Calculated properties

We ran r2SCAN+U on Ba4PuRu3O12 (space group R-3m) and found that its volume is 14.6 Å3/atom. When triclinic C13H9ClO2 (space group P-1) is calculated with r2SCAN+rVV10, the elastic stiffness constant C24 is 2.8 GPa, the elastic stiffness constant C25 is 2.3 GPa, the elastic stiffness constant C26 is 0.9 GPa, the elastic stiffness constant C34 is -0.3 GPa, the elastic stiffness constant C35 is -1.7 GPa and the elastic stiffness constant C36 is -0.3 GPa.